First-principles data

Q: What does r2SCAN+rVV10 with HSE06 band edges give for tetragonal NbIr(110) on a cubic CdSe(100) substrate (remark: this method failed a lab check: a barrier's change between two metals on one substrate)?
A: The Schottky barrier height for electrons is 0.445 eV and the Schottky barrier height for holes is 0.945 eV.

Task: estimate the r2SCAN+rVV10 result for amorphous Hf49Sc35La16 oxide (remark: a learned potential made the glass).
Answer: mean Z*_Hf 4.86 e, mean Z*_La 4.25 e, mean Z*_O -2.51 e and mean Z*_Sc 3.74 e

Q: What does r²SCAN give for VZn2 (Cmcm, No. 63) (remark: The state that began with all its spins parallel has moments of quite other sizes, and lies 110 meV per spin above this order in r2SCAN, which is far less than in the model. So its spins don't follow the model, and none of these values can be relied on)?
A: The Néel temperature is 558 K, the mean-field transition temperature T_MF is 1010 K, the Weiss temperature is -897 K, the total magnon bandwidth W_mag is 423 meV and the maximum magnon propagation speed is 110 km s⁻¹.

Task: estimate the r2SCAN+U+rVV10 result for NiI2F2 (Cmmm, No. 65).
Answer: imaginary part of the interband dielectric function at 3 eV 3.3 and imaginary part of the interband dielectric function at 5 eV 0.90

Task: estimate the r²SCAN result for Ag2BeSiS4 (I-4, No. 82).
Answer: shear modulus 23.5 GPa, elastic modulus 63.7 GPa, Poisson's ratio 0.36, density 4.14 g cm⁻³, bulk modulus B 73.8 GPa and A_U 0.49

Task: estimate the HSE06+SOC result for conduction-band electrons in ordered Hf0.75Zr0.25S2 (R-3m, No. 166).
Answer: thermopower at 900 K for a doping level of 1e+18 cm⁻³ -687 μV K⁻¹, thermopower at 900 K for a doping level of 1e+19 cm⁻³ -489 μV K⁻¹, thermopower at 900 K for a doping level of 1e+20 cm⁻³ -295 μV K⁻¹ and thermopower at 900 K for a doping level of 1e+21 cm⁻³ -123 μV K⁻¹

Task: estimate the N12 result for CaTaO3 (P4/mbm, No. 127).
Answer: ΔE_f -2.76 eV/atom

Task: estimate the HSE06 result for a vacancy–vacancy defect pair (VAl–VAs) in AlAs (aluminium arsenide).
Answer: double donor level (2+/+) above E_v 0.22 eV, double donor level (2+/+) below E_c 1.87 eV, donor level (+/0) above E_v 0.56 eV, donor level (+/0) below E_c 1.53 eV, transition level (0/2-) above E_v 1.20 eV and transition level (0/2-) below E_c 0.89 eV